Computed values

compound & space group & theory & result \\
\hline
FeSbO$_4$ & Pnc2 & r2SCAN+U & cell volume 130.9 Å³; number of formula units Z 2; volume per atom 10.91 Å³ \\
Zr$_3$Cu$_2$Zn$_9$ & Immm & r2SCAN & unit cell volume (28 atoms) 430.9 Å³; volume per atom 15.39 Å³ \\